Calculated properties

formula & symmetry & theory & Θ$_{CW}$ [K] \\
\hline
YCr$_{2}$S$_{4}$ & Imma, No. 74 & r2SCAN meta-GGA & -26 \\
MnSb$_{2}$O$_{6}$Se & C2/c, No. 15 & r2SCAN+U & -16 \\
Sr$_{6}$BiFe(BO$_{3}$)$_{6}$ & R$\bar{3}$, No. 148 & r2SCAN+U & -0.50 \\
FeTeBr$_{7}$ & P1, No. 1 & r2SCAN+U+rVV10 & -20 \\
La$_{5}$GdN$_{6}$ & P1, No. 1 & r2SCAN meta-GGA & -0.20 \\
SrRuO$_{4}$ & I4$_{1}$/a, No. 88 & r2SCAN meta-GGA & -52 \\
Co(H$_{2}$PO$_{4}$)$_{2}$·2H$_{2}$O & P2$_{1}$/c, No. 14 & r2SCAN+U+rVV10 & -8.0 \\
Rb2MnBr3Cl & Ama2 & r2SCAN+U+rVV10 & -0.74 \\